{"compound": "CrPS", "space_group": "Pmn21", "method": "r²SCAN", "net moment [μB/formula unit]": 3.0}
{"compound": "Y5Sc", "space_group": "P-62m", "method": "r²SCAN", "total spin moment per formula unit [μB]": 4.1}
{"compound": "Ni6InTe2", "space_group": "I4mm", "method": "r²SCAN+rVV10", "remark": "the magnetic order is undecided", "magnetic moment [μB per formula unit]": 0.00}
{"compound": "ZrTi2CrC4", "space_group": "C2/m", "method": "r²SCAN", "remark": "another spin order may be lower", "total magnetic moment [μB/formula unit]": 1.77}
{"compound": "Pd2CuGa", "space_group": "P4/mmm", "method": "r²SCAN", "total spin moment per formula unit [μB]": 0.00}
{"compound": "Sn2SeS", "space_group": "P2_1/m", "method": "rev-vdW-DF2", "total spin moment [μB per formula unit]": 0.00}
{"compound": "AuCrS2", "space_group": "P63/mmc", "method": "HSE06", "magnetic moment [μB/formula unit]": 0.00}
{"compound": "CuCdZn2O4", "space_group": "P3m1", "method": "r²SCAN", "remark": "another spin order may be lower", "net moment [μB/formula unit]": 1.00}